crystal & symmetry & theory & result \\
\hline
RbBF4 & R3m & DFT (r2SCAN) & volume of the unit cell (hexagonal axes, Z = 3) 280.4 Å³; volume per atom 15.58 Å³ \\
intermetallic Mg$_{2}$AuCu$_{3}$ & R-3m, no. 166 & DFT (PBEsol) & volume of the conventional unit cell (hexagonal axes) 270.4 Å³; number of formula units Z 3; volume per atom 15.02 Å³ \\
Li2SeCl6 & P-31m & DFT (r2SCAN) & cell volume (Z = 1) 190.2 Å³ \\
intermetallic Ni$_{3}$AuSn$_{2}$ & P3m1, no. 156 & DFT (r2SCAN) & unit cell volume 198.6 Å³; number of formula units Z 2 \\